Simulation summary

BiSc₃N₂ (space group P6₃/mmc, #194) (at the lattice parameters of Sc₃InN₂) was studied in TM, where its density of states within about 0.4 eV of the Fermi level equals 0.383 states/eV per atom. Within r2SCAN+rVV10, InGa2Sb3 (space group Cc) (at 600 K) is found to have a median free path (heat carriers) of 150 nm, a median speed (heat carriers) of 2.2 km/s and a median lifetime (heat carriers) of 70 ps. Within r2SCAN meta-GGA, IrZnBa₂O₆ (space group Fm3̄m, #225) (T = 300 K) is found to have a frequency below which heat is carried (50%) of 77 cm-1 and a frequency below which heat is carried (90%) of 186 cm-1. Within r2SCAN+U, ThCr₂NaO₈ (space group I4̄m2, #119) is found to have a Neel temperature of 15 K, a mean field temperature of 20 K, a Curie Weiss temperature of -19 K, a magnon bandwidth of 11 meV and a fastest magnon speed of 5.6 km/s. In₂FeSbO₇ (space group Imma, #74) was studied in r2SCAN+U, where its electron effective mass equals 0.27 m_e. Rb2SrTc2O5F2 (space group I4/mmm) was studied in r2SCAN meta-GGA, where its shear modulus equals 40 GPa and its Young's modulus equals 104 GPa. Within r2SCAN+rVV10 shifted to the HSE06 gap, VEuCsS₄ (space group P2₁/m, #11) is found to have a theoretical onset above band gap of 0.05 eV, an onset of direct absorption at 10 per μm of 1.58 eV, a direct absorption at 589 nm of 3.5 per μm and an efficiency of an ideal solar cell 0.5 μm thick by direct absorption of 31.6 %. Sr2SnCl8 (space group C2/m) was studied in r2SCAN meta-GGA, where its formation energy equals -2.0 eV/atom. Within r2SCAN meta-GGA, Cu₂Pt₃ (space group P3̄m1, #164) is found to have a density of states within about 0.2 eV of the Fermi level of 0.730 states/eV per atom. Valence-band holes in La₂Si₂O₇ (space group P1, #1) was studied in r2SCAN with spin–orbit coupling (remark: The holes are so heavy that they may hop rather than move in bands, which the calculation assumes), where its Seebeck coefficient at 600 K (doping 1e+18 per cm³) equals 772 μV/K, its Seebeck coefficient at 600 K (doping 1e+19 per cm³) equals 574 μV/K, its Seebeck coefficient at 600 K (doping 1e+20 per cm³) equals 375 μV/K and its Seebeck coefficient at 600 K (doping 1e+21 per cm³) equals 175 μV/K. A magnesium dopant on an indium site in InZnAgTe₃ (space group Cm, #8) was studied in HSE06 hybrid DFT, where its transition level above valence band (0/-1) equals 0.03 eV and its transition level below conduction band (0/-1) equals 0.99 eV. Experiment gives VGdO4 (I41/amd) a thermal conductivity of 9.5 W/(m K) (single crystal, along c, undoped, approximate literature average). Within r2SCAN meta-GGA, zircon-type VGdO₄ (T = 300 K) is found to have a lattice thermal conductivity of 8.1 W/(m K), an isotopically pure lattice thermal conductivity of 8.1 W/(m K), a lattice thermal conductivity in 100 nm grains of 5.4 W/(m K), a lattice thermal diffusivity of 3.6 mm²/s, an isochoric heat capacity of 2.26 MJ/(m³ K) and a heat capacity weighted anharmonic linewidth percent of frequency of 2.0. NaBaIrH6 (space group F-43m) was studied in r2SCAN meta-GGA (remark: signs depend on the cell's orientation), where its Pockels coefficient (r41) equals 3.52 pm/V. Within r2SCAN+D3(BJ), NbTiO₄ (space group Pmma, #51) is found to have a magnetic moment of 0.2 μB/atom. Within DFT (PBEsol), ScNi2Si2 (space group I4/mmm) is found to have a lowest optical phonon at the zone centre (negative if imaginary) of 171.9 cm⁻¹. Within optB88-vdW, a neutral tantalum interstitial in MoNb₂Ta₂P₅ (space group P6̄m2, #187) (30-atom simulation cell) is found to have a density of states within about 0.4 eV of the Fermi level of 0.389 states/eV per atom.